Computed values

Formula  Symmetry  Case  Functional  Remark  Result
ordered PaTe0.5S0.5  R-3m, #166  -  r²SCAN  -  spontaneous magnetization 0.12 T; spin polarization at EF -1 %
Y2Pd3  Immm  -  r²SCAN  -  bare conduction-electron plasma energy Ep 4.33 eV; lowest unscreened intraband plasma energy over electric-field directions 4.15 eV; lowest plasmon energy ħω_pl 10.42 eV; localized surface plasmon resonance quality factor −ε1/ε2 at 633 nm 0.02; percentage of solar radiation absorbed by an opaque slab 46 %; VLT (10 nm film) 34 %
MnCo2Zn3  Cmmm, #65  -  PBEsol  -  unit-cell parameter a 3.622 Å; b-axis lattice constant 10.84 Å; unit-cell edge length c 3.661 Å; crystallographic density Dx 8.522 g/cm^3; mean nearest-neighbour distance 2.542 Å
BaCr2(SeO3)4  P-1, #2  -  r²SCAN+U  -  average Bader volume of Ba 24.6 Å3; average Bader volume of Cr 7.8 Å3; average Bader volume of Se 15.5 Å3; average Bader volume of O 14.3 Å3
BaAu2InBi  I-4m2, #119  -  PET-OMat-S (machine-learned potential)  -  B0 54 GPa
Na2ScBiSe2S2  P2/m, #10  +0.5% (001) biaxial strain  vdW-DF-cx  -  volume per atom 23.5 Å^3/atom
Sn3AsSe6  P21/m, #11  -  r²SCAN+rVV10  -  single-crystal elastic constant C46 4.9 GPa
wurtz-stannite Cu2MgSiS4 (110) on a rhombohedral AgScO2 (01-12) substrate  -  -  r²SCAN+rVV10  -  W_sep 0.754 J/m²; closest atomic contact across the interface 2.07 Å; interface dipole 1.06 eV
C12H8F2N2  P21/c, #14  -  r²SCAN+rVV10  -  conduction-band density-of-states effective mass 11 m_0; conduction-band effective DOS at 300 K 9.7e+20 per cm³; energy separation between the two lowest conduction bands 0.00 eV; mh* 3.7 m_0; mdh* 6.9 m_0; VB effective density of states at 300 K 4.5e+20 per cm³
In3Al4P4As3  R3m, #160  at a pressure of 3 GPa  DD-r²SCANH  -  calculated bandgap energy 1.69 eV
Ta2Co  I4/mcm, #140  -  PBEsol  -  formation energy from the elements -0.27 eV/atom
tetradymite-type Sb2Te2Se  -  T = 300 K  r²SCAN+rVV10  -  cubic-to-harmonic force ratio in percent at classical thermal displacements 19; percentage contribution of four-phonon processes to the scattering of heat-carrying phonons 10; Wigner coherence term as a percentage of total κL 9
K2BaSrI6  R3, #146  -0.5% (0001) biaxial strain  r²SCAN  -  volume per atom 50.5 Å^3/atom
a-ZrSiOxNy (Zr:Si = 76:24, O:N = 68:32)  -  -  r²SCAN+rVV10  a learned potential made the glass  dens. 4.993 g/cm^3; elastic modulus (E) 139.701 GPa; average cation CN 5.719; bond length (mean) 2.080 Å; formation energy E_f -2.816 eV/atom
TiP2S6  Fdd2, #43  -  r²SCAN  -  mh* (∥ c) 1.8 m_0; hole effective mass along the a axis 2.0 m_0; hole effective mass along b 2.4 m_0
NiPd2Al3  P4/mmm, #123  -  r²SCAN  -  nickel 3d occupation number per atom 9.0; centre of gravity of the occupied Ni 3d states with respect to the Fermi energy -2.27 eV; palladium 4d occupation number per atom 9.4; centre of gravity of the occupied Pd 4d states with respect to the Fermi energy -4.19 eV; aluminum 3p occupation number per atom 2.3; centre of gravity of the occupied Al 3p states with respect to the Fermi energy -4.42 eV
TlAg2YBr6  R3, #146  -  r²SCAN+rVV10 shifted to the HSE06 gap  -  refractive index perpendicular to the c axis at 589 nm 2.10; index of refraction along c at a wavelength of 589 nm 2.09
Ca2HfZrSbP3  Pm, #6  at a pressure of 4 GPa  PBEsol  -  volume per atom 20.9 Å^3/atom
SrZnPoO5  C2/c, #15  -  r²SCAN  -  me* 0.38 m_0
Rb2LiRhCl6  P-3m1, #164  -  r²SCAN+rVV10  -  formation energy from the elements -1.78 eV/atom
AlPSe3  R3, #146  two-dimensional (2D) nanosheet, thickness of 2 layers  HSE06+D3(BJ)  doubtful  surface IP 4.47 eV
CuAu-ordered In0.5Ga0.5P  -  -  r²SCAN + spin-orbit coupling  -  undoped a-axis Seebeck coefficient at 900 K -394 uV/K; undoped c-axis Seebeck coefficient at 900 K -327 uV/K
C14H10N8S2  P-1  -  r²SCAN+rVV10 shifted to the HSE06 gap  -  principal refractive index at 589 nm (axis inclined 28° to c) 1.77; RI at 589 nm (vibration direction 42° from a) 1.87; RI at 589 nm (vibration direction 23° from b) 2.07
Mg5In  Cmmm  -  r²SCAN  -  ε2 at 0.5 eV excluding the intraband (Drude) term 86; ε2 at 0.75 eV excluding the intraband (Drude) term 78; ε2 at 1 eV excluding the intraband (Drude) term 56; ε2 at 1.25 eV excluding the intraband (Drude) term 46; ε2 at 1.5 eV excluding the intraband (Drude) term 32; ε2 at 2 eV excluding the intraband (Drude) term 12